Computed values

Within r2SCAN meta-GGA, Al1 Au1 Cu1 Sc4 Zn1 in P3m1 (3/3 superlattice) is found to have a calculated density of 5.924 g/cm³, an avg. NN distance r$_{NN}$ of 2.832 Å, a unit cell dimension a of 4.724 Å, a length of lattice vector c of 23.18 Å, an average distance between Cu and its 14 nearest neighbours of 3.068 Å and an average distance between Au and its 14 nearest neighbours of 3.111 Å.

Ga4 Mg1 Y2 Zn3 in P$\bar{4}$m2 was studied in r2SCAN meta-GGA, where its unscreened Drude plasma frequency ħω_p equals 4.35 eV, its lowest principal unscreened plasma frequency equals 3.19 eV, its lowest plasmon excitation energy equals 13.73 eV, its plasmonic quality factor −ε$_1$/ε$_2$ at 633 nm equals 0.13, its solar absorptance of an opaque sample equals 40 % and its T$_{vis}$ of a 10 nm film equals 19 %.

Within r2SCAN+rVV10, a-Te$_{0.52}$As$_{0.28}$Se$_{0.14}$Sb$_{0.06}$ (remark: a learned potential made the glass; this method failed its lab check; its conductivities tend to be low) is found to have a κ$_{AF}$ at 600 K of 0.136 W/m·K.

Ag1 Hf2 In1 in P4/mmm was studied in PET-OMat-S (machine-learned potential), where its enthalpy of formation equals -0.07 eV atom⁻¹.

Within r2SCAN meta-GGA, Ba1 Ga3 Zn2 in P6/mmm is found to have an enthalpy of formation of -0.29 eV atom⁻¹.

Cr1 La2 Sc1 Se6 in P2$_1$/c was studied in r2SCAN meta-GGA, where its Pugh's ratio B/G equals 2.02, its speed of sound (longitudinal) equals 4.46 km s⁻¹, its S-wave velocity V$_S$ equals 2.44 km s⁻¹, its Debye-averaged speed of sound equals 2.72 km s⁻¹, its Debye temp. equals 278 K and its minimum lattice thermal conductivity κ$_{min}$ equals 0.61 W/m·K.

Ca2 O6 Sb1 Y1 in R3 was studied in r2SCAN meta-GGA, where its P$_{sp}$ equals 40.5 μC cm⁻², its barrier height for polarisation switching, upper bound equals 10.3 meV atom⁻¹, its polar well depth ΔE per atom (upper bound) equals 3.8 meV atom⁻¹, its upper limit on the intrinsic ferroelectric switching field E$_{sw}$ equals 11.0 MV/cm and its nonpolar reference energy per atom above the polar state equals 3.8 meV atom⁻¹.

Cu5 Ge1 in R32 was studied in optB86b-vdW, where its calculated density equals 8.82 g/cm³, its ΔE vs. competing phases equals -3 meV atom⁻¹ and its Fermi-level density of states equals 0.30 per eV per atom.

F7 Hf1 Pu1 in P2$_1$ was studied in r2SCAN+U, where its net magnetic moment μ equals 0.56 μB/atom.

Within r2SCAN meta-GGA, pyrochlore Ho$_2$V$_2$O$_7$ (remark: not an altermagnet) is found to have a degree of spin polarisation of a current flowing in the best direction of 0.00 %, a largest altermagnetic band splitting of 0.00 eV and an average altermagnetic (AM) splitting of opposite-spin bands of 0.000 eV.

Within r2SCAN+rVV10, the (100) surface of Cd1 Mg3 Te4 in P$\bar{4}$3m (terminated by Mg (out of MgCd), with 2 Te beneath and, on the other side, terminated by Cd (out of MgCd), with 2 Te beneath) is found to have a mean surface energy γ of 0.55 J/m^2, an energy of filled surface states above the top of the valence band of 0.75 eV and a mean direction-averaged surface stress (tensile positive) of -0.3 N/m.

Within r2SCAN+rVV10, cubic ZrO$_2$(110) on top of orthorhombic BaTiO$_3$(010) is found to have a W$_{sep}$ of 1.72 J/m^2, a closest atomic contact across the interface of 1.86 Å and a dipole-induced potential shift at the interface of 0.247 eV.

Within r2SCAN meta-GGA, In2 Sc1 Ti5 in Amm2 is found to have a net magnetic moment μ of 1.01 μB/atom.

Cu2 Mg2 P4 Sr3 in P$\bar{3}$m1 was studied in r2SCAN meta-GGA, where its dimensionless Fröhlich coupling strength for electrons equals 0.797, its E$_b$ (electron polaron) equals 27 meV, its electron polaron effective mass equals 0.74 m0, its α$_h$ equals 0.650, its hole polaron binding energy equals 22 meV and its polaron-renormalized hole effective mass equals 0.41 m0.

K1 Mo2 O5 in Pnma was studied in r2SCAN meta-GGA, where its mean atomic volume equals 13.9 Å³ per atom.

Within r2SCAN+rVV10 with HSE06 band edges, a Cu interstitial defect ($\mathrm{Cu_{i}}$) in scandium triiodide (ScI$_3$) in R$\bar{3}$ (under the most favorable growth conditions for the defect) (remark: further charges may be stable) is found to have an E$_{form}$ at the VBM (q = +2) of -0.74 eV, an E$_{form}$ at the VBM (q = +1) of -0.57 eV and an E$_{form}$ at the VBM (q = 0) of 1.88 eV.

Within r2SCAN meta-GGA, Ca1 H3 K1 in Pnma is found to have an energy spacing of the two uppermost valence bands of 0.00 eV.

Ac2Te2S in Cmc21 was studied in HSE06 hybrid DFT, where its calculated energy band gap equals 2.08 eV.

Rb2(H6TeO6)(SO4) in P21/c was studied in r2SCAN meta-GGA, where its per-atom electron population of the occupied Rb(4p) states equals 6.0, its occupied Rb 4p band centre relative to the VBM equals -8.04 eV, its per-atom electron population of the occupied H(1s) states equals 0.3, its occupied H 1s band centre relative to the VBM equals -6.30 eV, its per-atom electron population of the occupied Te(5s) states equals 0.8 and its occupied Te 5s band centre relative to the VBM equals -10.51 eV.

α-Y2Si2O7 in P-1 was studied in HSE06 hybrid DFT, where its calculated energy band gap equals 6.58 eV.

Within r2SCAN meta-GGA, Nowotny phase Nb$_5$Si$_3$N is found to have a shear modulus of 129 GPa and a Young's modulus E of 323 GPa.

As1 Cu1 Ni1 S2 in Cmc2$_1$ was studied in r2SCAN meta-GGA, where its unscreened Drude plasma frequency ħω_p equals 1.93 eV, its lowest principal unscreened plasma frequency equals 1.59 eV, its lowest plasmon excitation energy equals 21.44 eV, its solar absorptance of an opaque sample equals 51 %, its T$_{vis}$ of a 10 nm film equals 31 % and its energy width ΔE of the hyperbolic window equals 0.00 eV.

Hf1 N8 Sc3 Zr4 in R$\bar{3}$m was studied in r2SCAN meta-GGA, where its interband imaginary permittivity ε″ at 0.5 eV equals 8.7, its interband imaginary permittivity ε″ at 0.75 eV equals 18, its interband imaginary permittivity ε″ at 1 eV equals 8.6, its interband imaginary permittivity ε″ at 1.25 eV equals 3.6, its interband imaginary permittivity ε″ at 1.5 eV equals 2.0 and its interband imaginary permittivity ε″ at 2 eV equals 0.77.

lithium strontium germanate (Li$_2$SrGeO$_4$) in P3$_1$21 was studied in r2SCAN with spin–orbit coupling, where its spin splitting ΔE$_{VB}$ equals 12 meV, its coefficient α of the SOC-induced valence-band spin splitting equals 0.07 eV Å and its conduction band spin-splitting energy equals 0.00 meV.